First-principles data

Cs₂Sn₂O₃ (space group C2/c) by r2SCAN+rVV10 -> me* 0.35 m0
CuTh₂PN₂ (space group P6₃/mmc) by DFT-r2SCAN -> atomic volume 17 Å3/atom
Li₃Al₂ (space group R3̄m) by rev-vdW-DF2 -> magnetic moment per atom 0.0 μ_B/atom
Na-doped CuGaSe₂ (10^18.5 cm⁻³) grown at 550 °C with an anion share of 1 and a Cu share of 0.3 by VASP (PBEsol with hybrid band edges) -> decimal logarithm of the hole number density per cubic centimetre 17.05, log10 of the solubility limit in cm⁻³ 19.26, chemical-potential supersaturation -0.125 eV